Cu2MnSnSe2S2 (space group C2)
functional: r2SCAN meta-GGA
abs(CQ) for Mn: 11.2 MHz
max. NQR freq. (Mn): 3.13 MHz
electric field gradient Vzz at Sn: -1.66 ×10²¹ V/m²
Sn quadrupolar asymmetry parameter ηQ: 0.81
electric field gradient Vzz at Se: 27.2 ×10²¹ V/m²
Se quadrupolar asymmetry parameter ηQ: 0.04

GeSeS (space group Pmm2)
functional: r2SCAN+rVV10
hole effective mass along the a axis: 0.28 m0
b-axis hole effective mass: 1.6 m0

Mo2Co2BeSi (space group Cmcm), (130) surface
functional: r2SCAN meta-GGA
remark: on (130), next to Be, Co and Mo
DFT-r2SCAN energy of side-by-side N2 dissociation products: -3.16 eV

P-3m1 Ac2O3(0001) on P-3m1 SrMg2Bi2(0001)
functional: r2SCAN+rVV10 with HSE06 band edges
valence-band edge of Ac2O3 above that of SrMg2Bi2: -3.41 eV
conduction-band edge of Ac2O3 above that of SrMg2Bi2: 0.90 eV

Hf3CoGa3 (space group C2/m)
functional: r2SCAN meta-GGA
theoretical energy gap: 0.00 eV

byströmite (MgSb2O6)
functional: r2SCAN meta-GGA
incompressibility: 187 GPa

Lu2CoGe6 (space group C2/m)
functional: r2SCAN meta-GGA
magnetic moment per atom: 0.00 μB per atom

Sc2Al3 (space group Fdd2)
functional: r2SCAN meta-GGA
Fermi velocity (RMS average): 3.24 10⁵ m/s
plasma frequency ωp along a: 3.47 eV
b-axis plasma energy ħω_p: 2.63 eV
c-axis plasma frequency: 3.37 eV

Cs3AgSn2Cl9 (space group P-3m1)
functional: r2SCAN+rVV10
imaginary part of the interband dielectric function at 0.5 eV: 0.19
imaginary part of the interband dielectric function at 0.75 eV: 0.70
imaginary part of the interband dielectric function at 1 eV: 2.1
imaginary part of the interband dielectric function at 1.25 eV: 1.6
imaginary part of the interband dielectric function at 1.5 eV: 0.66
imaginary part of the interband dielectric function at 2 eV: 2.3

Na3SnCl6 (space group R3)
functional: r2SCAN+rVV10 shifted to the HSE06 gap
ordinary refractive index at 589 nm: 1.84
refractive index nc at 589 nm: 1.80

WSi2C3 (space group Imm2), +1.5% uniaxial strain along [001], other dimensions held
functional: DFT (PBEsol)
lowest optical phonon frequency at Γ (imaginary shown as negative): 169.4 cm⁻¹

Ba3Al2Te6 (space group C2/c)
functional: r2SCAN+rVV10
shear modulus G: 13.1 GPa
E-modulus: 33.7 GPa
transverse contraction ratio: 0.28
D_calc: 5.04 g/cm3
bulk modulus: 25.5 GPa
universal elastic anisotropy (AU): 0.70

TaFeCoGa (space group F-43m), (111) surface, ending in 0.75 Co (out of Co) over Ga
functional: r2SCAN meta-GGA
workfunction: 4.00 eV

Sr2SCl2 (space group P-3m1), on the lattice of Ca2SCl2
functional: r2SCAN+D3(BJ)
lowest optical phonon frequency at Γ (imaginary shown as negative): 90.73 cm⁻¹

CdAl3SnAs5 (space group C222)
functional: r2SCAN+rVV10
heat of formation: -0.39 eV per atom

Ca3Au3Sn (space group C2/m)
functional: r2SCAN meta-GGA
ħω_p: 3.24 eV
root-mean-square Fermi velocity: 4.78 ×10⁵ m/s
figure of merit ρ0λ: 24.5 ×10⁻¹⁶ Ω m²
lowest free-carrier plasma energy: 2.02 eV
ωp,max: 3.83 eV
best-axis ρλ: 16.5 ×10⁻¹⁶ Ω m²

YBO3 (space group Cmcm)
functional: r2SCAN meta-GGA
electron m* (∥ c): 1.3 m0
effective mass of electrons along the crystallographic b axis: 1.7 m0
electron effective mass along a: 10 m0

Ba6PtBi2 (space group Immm)
functional: r2SCAN+rVV10
heat of formation: -0.80 eV per atom

hexagonal CdS(10-10)/hexagonal MoTe2(0001) interface
functional: r2SCAN+rVV10
work of separation: 0.280 J m⁻²
d_min (film–substrate): 3.38 Å
interface dipole barrier: 0.430 eV

Co2FeGa (space group Fm-3m)
functional: DFT (PBEsol)
phonon-limited electrical resistivity at 300 K in the lowest-resistivity direction: 6.09 μΩ-cm
mean current spin polarization ⟨P⟩ (e-ph scattering only): 89 %
absolute value of the average spin polarisation of the phonon-limited current: 89 %
max. current spin polarization P_max over all directions (e–ph scattering only): 89 %

CsCl-type TmTl(100)/tetragonal Ba2PbO4(001)
functional: r2SCAN+rVV10 with HSE06 band edges
remark: this method failed a lab check: a barrier's change between two metals on one substrate; 4f levels left out
electron Schottky barrier: -0.381 eV
hole Schottky barrier: 2.79 eV

SrCu2GeSi (space group I4mm)
functional: r2SCAN meta-GGA
average volume per atom: 17.8 Å^3/atom

Ba4NTe2 (space group I4/mmm)
functional: r2SCAN+rVV10
real part of the relative permittivity at 633 nm: 3.7
imaginary part of the dielectric function at 633 nm: 1.1

hexagonal BN, hydrogen at an interstitial site complexed with a carbon dopant on a boron site (H_i–C_B)
functional: r2SCAN meta-GGA
metastable E(+2/+1) - E_VBM: 1.58 eV
metastable E(+1/0) - E_VBM: 0.02 eV